Computed values

r2SCAN+U run on CoTcF6 (space group R-3) finished: mean net atomic charge of Co from Bader analysis = 1.61 e, mean net atomic charge of Tc from Bader analysis = 2.45 e, mean net atomic charge of F from Bader analysis = -0.68 e
r2SCAN+U run on LaMo2F11 (space group Ibam, no. 72) finished: mean net atomic charge of La from Bader analysis = 2.45 e, mean net atomic charge of Mo from Bader analysis = 2.69 e, mean net atomic charge of F from Bader analysis = -0.71 e